| crystal | symmetry | method | cell volume V (4 atoms) [Å³] | volume per atom [Å³] |
|---|---|---|---|---|
| Hf2MgTi | P4/mmm | DFT (r2SCAN) | 84.08 | 21.02 |